{"compound": "LaBaSi2", "space_group": "#63", "method": "r2SCAN", "cell volume [Å³]": 474.9, "number of formula units Z": 4}
{"compound": "Gd2S3-type scandium(III) oxide", "space_group": "#62", "method": "rigid-ion Morse (force field)", "cell volume [Å³]": 224.9, "number of atoms in the cell": 20, "volume per atom [Å³]": 11.24}
{"compound": "RuSbTe4", "space_group": "#6", "method": "r²SCAN+rVV10", "unit cell volume [Å³]": 2002, "number of formula units Z": 12, "volume per atom [Å³]": 27.81}
{"compound": "SrSi", "space_group": "P212121", "method": "r2SCAN", "cell volume V (Z = 8) [Å³]": 440.6}
{"compound": "W3HfNiO12", "space_group": "#198", "method": "HSE06", "unit-cell volume [Å³]": 1287, "number of formula units Z": 4, "volume per atom [Å³]": 18.92}
{"compound": "ordered Ga0.5Al0.5P0.5Sb0.5", "space_group": "#25", "method": "PBE", "volume of the unit cell (4 atoms) [Å³]": 100.8, "volume per atom [Å³]": 25.19}
{"compound": "Ba4N2Se", "space_group": "#63", "method": "r2SCAN", "unit-cell volume [Å³]": 803.3, "number of atoms in the cell": 28, "volume per atom [Å³]": 28.69}
{"compound": "Mo2WSe2Te4", "space_group": "#156", "method": "r²SCAN+rVV10+SOC", "unit-cell volume (9 atoms) [Å³]": 221.6}
{"compound": "VTa3HfC5", "space_group": "#8", "method": "r2SCAN", "volume of the conventional unit cell [Å³]": 221.2, "number of atoms in the cell": 20}
{"compound": "KInF3", "space_group": "R3", "method": "PET-MAD-S 1.6+D3(BJ) (machine-learned potential)", "unit cell volume (hexagonal axes, Z = 6) [Å³]": 563.9}
{"compound": "Sn2Hf3S3Se7", "space_group": "#156", "method": "rev-vdW-DF2", "cell volume [Å³]": 370.3, "number of formula units Z": 1}
{"compound": "InBi2SbSTe5", "space_group": "#6", "method": "rev-vdW-DF2", "unit cell volume [Å³]": 318.7, "number of atoms in the cell": 10}
{"compound": "FeNdSi3", "space_group": "#42", "method": "r2SCAN", "volume of the conventional unit cell [Å³]": 325.6, "number of formula units Z": 4, "volume per atom [Å³]": 16.28}
{"compound": "K8At3Br4", "space_group": "#12", "method": "r²SCAN+rVV10", "unit cell volume [Å³]": 1294, "number of atoms in the cell": 30}
{"compound": "CrLaB4", "space_group": "#65", "method": "PBEsol", "cell volume [Å³]": 254.1, "number of atoms in the cell": 24}
{"compound": "GaTi2", "space_group": "#194", "method": "PBE+D3", "cell volume V [Å³]": 92.82, "number of atoms in the cell": 6}
{"compound": "Ag3LiO2", "space_group": "#72", "method": "PET-OMAD-S+D3(BJ) (machine-learned potential)", "conventional cell volume (Z = 4) [Å³]": 312.7}
{"compound": "wurtzite indium monoarsenide", "method": "LDA", "conventional cell volume (4 atoms) [Å³]": 109.4}
{"compound": "C5H7Cl3N2O", "space_group": "#14", "method": "r²SCAN+rVV10", "unit cell volume (72 atoms) [Å³]": 848.2}
{"compound": "Ga4TeS3", "space_group": "#6", "method": "r²SCAN+D3(BJ)", "volume of the unit cell [Å³]": 191.3, "number of formula units Z": 1}
{"compound": "Hg2MgSSe2", "space_group": "#156", "method": "PBEsol", "unit cell volume [Å³]": 128.1, "number of formula units Z": 1, "volume per atom [Å³]": 21.34}
{"compound": "HfTiSiGe", "space_group": "Pmmm", "method": "PET-OMat-S (machine-learned potential)", "conventional cell volume [Å³]": 68.07, "number of formula units Z": 1}
{"compound": "NiRu", "space_group": "#129", "method": "MACE-MPA-0 (machine-learned potential)", "conventional cell volume (Z = 2) [Å³]": 50.44}
{"compound": "CsLaW2O8", "space_group": "P4/nnc", "method": "HSE06", "unit-cell volume [Å³]": 423.4, "number of atoms in the cell": 24, "volume per atom [Å³]": 17.64}